First-principles data

r2SCAN+rVV10 predicts that Fe2TaTe3 in P21/m has an E_exf per unit area of 21.9 meV/Å^2, an exfoliation energy per atom of 73 meV per atom, a monolayer density of states at the Fermi level of 0.19 per eV per atom, a monolayer band overlap of 0.66 eV and a Φ_monolayer of 4.49 eV.
DFT-r2SCAN gives Fe23B6 in Cmmm (remark: the magnetic order is undecided) a total magnetic moment per atom of 1.96 μB per atom.
DFT-PBEsol gives L12 PtNi3 (AFM stacking of FM (111) layers) a density of states N(E) averaged over approximately E_F ± 0.4 eV of 2.035 states/eV per atom, a maximum local spin moment of 0.111 μB and a relative energy E_rel (FM-initialized state taken as zero) of 38.63 meV per Ni atom.
DFT-r2SCAN gives SrNbO3 in Pnma (at 600 kelvin) (remark: metallic, and in good metals electrons carry most of the heat; by r2SCAN, their part is 67 W/(m K) at 300 K; the lattice part leaves out scattering by electrons, so may be too high) a grain-interior phonon thermal conductivity parallel to a at 100 nm grain size of 2.4 W/mK, a lattice thermal conductivity κ_L of an individual 100 nm crystallite along the b axis of 2.4 W/mK and a c-axis κ_ph within one 100 nm crystallite of 2.4 W/mK.